Simulation summary

Crystal	Symmetry	Theory	Result
Ti-Al-Sn compound Ti<sub>2</sub>AlSn	I-4m2	r²SCAN	Sn 5p electron count per atom (filled states) 3.0; occupied Sn 5p band center relative to the Fermi level -3.53 eV
EuYIn2	P4/mmm	r²SCAN	In 5s electron count per atom (filled states) 1.2; occupied In 5s band center relative to the Fermi level -5.60 eV; In 5p electron count per atom (filled states) 2.1; occupied In 5p band center relative to the Fermi level -1.83 eV
Ba(OH)Cl·4H<sub>2</sub>O	P-1	r²SCAN+rVV10	Cl 3p electron count per atom (filled states) 5.7; barycentre of the filled part of the Cl 3p band referenced to the valence band edge E<sub>v</sub> -0.60 eV
La4Rh2Ir	Fdd2	r²SCAN	La 5d electron count per atom (filled states) 2.0; occupied La 5d band center relative to the Fermi level -2.26 eV; La 4f electron count per atom (filled states) 0.2; occupied La 4f band center relative to the Fermi level -2.25 eV; Rh 4d electron count per atom (filled states) 8.4; occupied Rh 4d band center relative to the Fermi level -2.55 eV